At the DFT (r2SCAN) level, MgFeP (P4/nmm) (remark: metallic, and in good metals electrons carry most of the heat) shows a Pugh's ductility index (B/G) of 1.56, a longitudinal wave velocity of 6.85 km/s, a vt of 4.03 km/s, a Debye velocity of 4.46 km/s, a Debye temperature of 541 K and a lower limit of lattice thermal conductivity of 1.4 W m⁻¹ K⁻¹.
According to DFT (r2SCAN), monoclinic Ag1 Ge1 Ir1 O6 (C2/c) has a Pugh's ductility index (B/G) of 2.58, a longitudinal wave velocity of 4.77 km/s, a vt of 2.41 km/s, a Debye velocity of 2.70 km/s, a Debye temperature of 357 K and a lower limit of lattice thermal conductivity of 1.0 W m⁻¹ K⁻¹.
At the r2SCAN+U level, triclinic Cd1 O14 P4 V2 (P-1) shows a Pugh's ductility index (B/G) of 1.89, a longitudinal wave velocity of 6.23 km/s, a vt of 3.47 km/s, a Debye velocity of 3.86 km/s, a Debye temperature of 503 K and a lower limit of lattice thermal conductivity of 1.4 W m⁻¹ K⁻¹.
At the DFT (r2SCAN) level, tetragonal Ga2 In1 Ir3 (P4/mmm) (remark: metallic, and in good metals electrons carry most of the heat) shows a Pugh's ductility index (B/G) of 2.77, a longitudinal wave velocity of 4.63 km/s, a vt of 2.28 km/s, a Debye velocity of 2.56 km/s, a Debye temperature of 311 K and a lower limit of lattice thermal conductivity of 0.85 W m⁻¹ K⁻¹.
At the r2SCAN+rVV10 level, tetragonal Ag1 In2 P1 Se2 (I-4m2) shows a Pugh's ductility index (B/G) of 3.46, a longitudinal wave velocity of 3.88 km/s, a vt of 1.77 km/s, a Debye velocity of 2.00 km/s, a Debye temperature of 198 K and a lower limit of lattice thermal conductivity of 0.46 W m⁻¹ K⁻¹.
According to r2SCAN+U, KBaFeO3 (Cmce) has a Pugh's ductility index (B/G) of 2.49, a longitudinal wave velocity of 4.55 km/s, a vt of 2.32 km/s, a Debye velocity of 2.60 km/s, a Debye temperature of 296 K and a lower limit of lattice thermal conductivity of 0.75 W m⁻¹ K⁻¹.
According to DFT (r2SCAN), hexagonal Al1 Ni1 S7 Sm3 (P6_3) has a Pugh's ductility index (B/G) of 1.88, a longitudinal wave velocity of 4.78 km/s, a vt of 2.66 km/s, a Debye velocity of 2.97 km/s, a Debye temperature of 319 K and a lower limit of lattice thermal conductivity of 0.73 W m⁻¹ K⁻¹.
According to r2SCAN+U+rVV10, C6H10CoN2O8 (C2/c) has a Pugh's ductility index (B/G) of 3.25, a longitudinal wave velocity of 4.80 km/s, a vt of 2.24 km/s, a Debye velocity of 2.53 km/s, a Debye temperature of 360 K and a lower limit of lattice thermal conductivity of 1.2 W m⁻¹ K⁻¹.